Computed values

Q: What does DFT-PBEsol give for NaMgHI2 (P2/m, monoclinic)?
A: The unit cell volume is 128.0 Å³ and the number of atoms in the cell is 5.

Task: estimate the r2SCAN+D3(BJ) result for Ag3AuCl4 (P-43m, cubic).
Answer: unit cell volume 211.0 Å³ and number of atoms in the cell 8

Q: What does r2SCAN+rVV10 give for wurtzite zinc telluride?
A: The unit cell volume is 112.5 Å³ and the number of atoms in the cell is 4.

Task: estimate the vdW-DF2 result for brannerite-type magnesium metavanadate (remark: it relaxed far from the starting structure).
Answer: unit cell volume 245.2 Å³ and number of atoms in the cell 18

Task: estimate the DFT-r2SCAN result for Pb4HgSe5 (C2/m, monoclinic).
Answer: unit cell volume 568.0 Å³, number of atoms in the cell 20 and volume per atom 28.40 Å³

Q: What does PBE+U give for Ca2MnCr3O9 (P2_1/m, monoclinic)?
A: The unit cell volume is 322.2 Å³ and the number of formula units Z is 2.

Task: estimate the DFT-HSE06 result for LiNbO3-type zinc metagermanate (R3c, rhombohedral).
Answer: unit cell volume (hexagonal axes) 284.1 Å³ and number of formula units Z 6

Task: estimate the PBE+U result for Li2TiMn3O8 (Cmc21).
Answer: unit cell volume (56 atoms) 578.5 Å³

Task: estimate the HISS result for PbGeO4 (P-42_1m, tetragonal).
Answer: unit cell volume (Z = 2) 133.2 Å³ and volume per atom 11.10 Å³

Task: estimate the DFT-PBEsol result for TaPdGeSi (Pmn21).
Answer: unit cell volume 126.0 Å³, number of atoms in the cell 8 and volume per atom 15.75 Å³

Task: estimate the PET-OMAD-S (machine-learned potential) result for SnZrI6 (R-3, rhombohedral).
Answer: unit cell volume (hexagonal axes, 24 atoms) 921.0 Å³

Q: What does DFT-HSE06 give for TlAlPAs (Cc, monoclinic)?
A: The unit cell volume (16 atoms) is 396.8 Å³ and the volume per atom is 24.80 Å³.

Task: estimate the DFT-r2SCAN result for SrMgMnPt2 (I-4m2, tetragonal) (remark: not the ground state).
Answer: unit cell volume (10 atoms) 209.7 Å³

Q: What does SevenNet-0 (machine-learned potential) give for K2Na3CuSb2 (R3m, rhombohedral)?
A: The unit cell volume (hexagonal axes, 24 atoms) is 727.8 Å³.

Task: estimate the DFT-r2SCAN result for NaMnHO (Cc, monoclinic).
Answer: unit cell volume (16 atoms) 191.8 Å³

Q: What does DFT-PBEsol give for TaSi2C3 (P3m1, trigonal)?
A: The unit cell volume is 69.46 Å³ and the number of formula units Z is 1.

Q: What does DFT-r2SCAN give for ordered Ta0.25Nb0.75Mo (Pmm2, orthorhombic)?
A: The unit cell volume is 136.3 Å³ and the number of atoms in the cell is 8.

Q: What does DFT (LDA) give for RbHgInF6 (P312, trigonal)?
A: The unit cell volume is 166.1 Å³ and the number of formula units Z is 1.

Q: What does MS2 give for Fe7C3 (Pnma, orthorhombic)?
A: The unit cell volume is 357.6 Å³ and the number of atoms in the cell is 40.

Task: estimate the HSE06+D3 result for B32PN31 (Imm2, orthorhombic).
Answer: unit cell volume 1153 Å³ and number of formula units Z 2

Task: estimate the r2SCAN+rVV10 result for CsPt2Sb2 (I4/mmm, tetragonal).
Answer: unit cell volume 291.5 Å³ and number of atoms in the cell 10

Task: estimate the DFT-r2SCAN result for Pd3Cu (Pm-3m).
Answer: unit cell volume 56.52 Å³ and number of atoms in the cell 4

Q: What does DFT-PBEsol give for TiNiP8 (P-31c, trigonal)?
A: The unit cell volume (20 atoms) is 292.6 Å³.

Task: estimate the DFT-PBEsol result for WMn2 (Fd-3m, cubic).
Answer: unit cell volume (24 atoms) 288.4 Å³ and volume per atom 12.02 Å³

Task: estimate the rVV10 result for niobium(IV) oxide (R3m, rhombohedral).
Answer: unit cell volume (hexagonal axes, 9 atoms) 113.4 Å³ and volume per atom 12.59 Å³

Task: estimate the DFT-r2SCAN result for NbRuMo (P3m1, trigonal).
Answer: unit cell volume 47.02 Å³ and number of formula units Z 1

Task: estimate the DFT-r2SCAN result for LaThVN4 (Cmcm, orthorhombic).
Answer: unit cell volume 378.8 Å³, number of formula units Z 4 and volume per atom 13.53 Å³

Q: What does DFT-HSE06 give for ordered MgGa0.5AlIn0.5O4 (Cm, monoclinic)?
A: The unit cell volume is 290.8 Å³ and the number of atoms in the cell is 28.

Task: estimate the TPSS result for Mg2ZrSiO6 (R3, rhombohedral).
Answer: unit cell volume (hexagonal axes, Z = 3) 304.2 Å³ and volume per atom 10.14 Å³

Task: estimate the MACE-MPA-0+D3(BJ) (machine-learned potential) result for magnesium zirconium trioxide (P4mm, tetragonal).
Answer: unit cell volume 73.11 Å³ and number of atoms in the cell 5

Task: estimate the PET-OMat-S (machine-learned potential) result for MnTaMoIr (F-43m, cubic).
Answer: unit cell volume 244.3 Å³ and number of formula units Z 4

Q: What does DFT-PBEsol give for YGa4ScN6 (P3m1, trigonal)?
A: The unit cell volume (12 atoms) is 154.0 Å³.